Zr6C2O3N (space group C2/m) was studied in DFT (r2SCAN), where its elastic constant C11 equals 369 GPa, its elastic constant C12 equals 133 GPa, its elastic constant C13 equals 150 GPa, its elastic constant C22 equals 369 GPa, its elastic constant C23 equals 151 GPa and its elastic constant C33 equals 319 GPa.